With r²SCAN+rVV10, harmonic, we obtain for Ba2PdTe (R-3m, rhombohedral) an upper bound over lower bound of the lowest forbidden phonon frequency range (DFT-r2SCAN, 1 if there is none) of 1, a r2SCAN-calculated energy of zero-point motion of 13.8 meV atom⁻¹ and a DFT (r2SCAN) vibrational entropy at T = 298 K of 209.6 J/(mol K). Calculations on Li5Ga2 (R-3m, rhombohedral) with r²SCAN, harmonic yield an upper bound over lower bound of the lowest forbidden phonon frequency range (DFT-r2SCAN, 1 if there is none) of 1.36, a r2SCAN-calculated energy of zero-point motion of 45.3 meV atom⁻¹ and a DFT (r2SCAN) vibrational entropy at T = 298 K of 184.8 J/(mol K). Calculations on Na3Tm5Ag2Te10 (P-3m1, trigonal) (element: Ag) with r²SCAN, harmonic yield an upper bound over lower bound of the lowest forbidden phonon frequency range (DFT-r2SCAN, 1 if there is none) of 1, a r2SCAN-calculated energy of zero-point motion of 17.9 meV atom⁻¹, a DFT (r2SCAN) vibrational entropy at T = 298 K of 928 J/(mol K), a r2SCAN Ag-projected mean phonon frequency ⟨ω⟩ of 50 cm⁻¹ and a mean force constant of Ag (r2SCAN) of 18 N/m. With r²SCAN, harmonic, we obtain for BaLa2PtO5 (P4/mbm, tetragonal) (element: Ba) an upper bound over lower bound of the lowest forbidden phonon frequency range (DFT-r2SCAN, 1 if there is none) of 1.27, a r2SCAN-calculated energy of zero-point motion of 47.5 meV atom⁻¹, a DFT (r2SCAN) vibrational entropy at T = 298 K of 252.9 J/(mol K), a r2SCAN Ba-projected mean phonon frequency ⟨ω⟩ of 81 cm⁻¹, a mean force constant of Ba (r2SCAN) of 64 N/m and a one-dimensional root-mean-square displacement of barium at 0 K from r2SCAN of 0.041 angstrom. Calculations on YThSbTe (P4/mmm, tetragonal) with r²SCAN, harmonic yield an upper bound over lower bound of the lowest forbidden phonon frequency range (DFT-r2SCAN, 1 if there is none) of 1, a r2SCAN-calculated energy of zero-point motion of 19.5 meV atom⁻¹ and a DFT (r2SCAN) vibrational entropy at T = 298 K of 179.6 J/(mol K). With r²SCAN, harmonic, we obtain for LaNiPt4 (P-6m2, hexagonal) an upper bound over lower bound of the lowest forbidden phonon frequency range (DFT-r2SCAN, 1 if there is none) of 1, a r2SCAN-calculated energy of zero-point motion of 22.6 meV atom⁻¹ and a DFT (r2SCAN) vibrational entropy at T = 298 K of 250.2 J/(mol K). Calculations on NaBaSb (P-62m, hexagonal) with r²SCAN, harmonic yield an upper bound over lower bound of the lowest forbidden phonon frequency range (DFT-r2SCAN, 1 if there is none) of 1, a r2SCAN-calculated energy of zero-point motion of 18.7 meV atom⁻¹ and a DFT (r2SCAN) vibrational entropy at T = 298 K of 135.9 J/(mol K). Calculations on chalcopyrite magnesium silicon nitride (MgSiN2) with r²SCAN, harmonic yield an upper bound over lower bound of the lowest forbidden phonon frequency range (DFT-r2SCAN, 1 if there is none) of 1.02, a r2SCAN-calculated energy of zero-point motion of 98.6 meV atom⁻¹ and a DFT (r2SCAN) vibrational entropy at T = 298 K of 43.2 J/(mol K). With r²SCAN, harmonic, we obtain for KNa2B3O6 (C2/c, monoclinic) an upper bound over lower bound of the lowest forbidden phonon frequency range (DFT-r2SCAN, 1 if there is none) of 1.25, a r2SCAN-calculated energy of zero-point motion of 96.2 meV atom⁻¹ and a DFT (r2SCAN) vibrational entropy at T = 298 K of 235 J/(mol K). Calculations on wurtzite lanthanum mononitride (LaN) with r²SCAN, harmonic yield an upper bound over lower bound of the lowest forbidden phonon frequency range (DFT-r2SCAN, 1 if there is none) of 1.27, a r2SCAN-calculated energy of zero-point motion of 44.7 meV atom⁻¹ and a DFT (r2SCAN) vibrational entropy at T = 298 K of 56.8 J/(mol K). Measurements on LaN (cubic, Fm-3m) find a standard entropy of 60.5 J/(mol K) (298 K). With r²SCAN, harmonic, we obtain for ZrV2H3 (R-3m, rhombohedral) (element: H) an upper bound over lower bound of the lowest forbidden phonon frequency range (DFT-r2SCAN, 1 if there is none) of 3.49, a r2SCAN-calculated energy of zero-point motion of 143.9 meV atom⁻¹, a DFT (r2SCAN) vibrational entropy at T = 298 K of 90.0 J/(mol K), a r2SCAN H-projected mean phonon frequency ⟨ω⟩ of 1346 cm⁻¹, a mean force constant of H (r2SCAN) of 110 N/m and a one-dimensional root-mean-square displacement of hydrogen at 0 K from r2SCAN of 0.1163 angstrom. Calculations on Ba2SrI6 (P-3, trigonal) with r²SCAN, harmonic yield an upper bound over lower bound of the lowest forbidden phonon frequency range (DFT-r2SCAN, 1 if there is none) of 1, a r2SCAN-calculated energy of zero-point motion of 12.9 meV atom⁻¹, a DFT (r2SCAN) vibrational entropy at T = 298 K of 487.8 J/(mol K) and a CV(298 K) from r2SCAN harmonic phonons of 222.3 J/(mol K).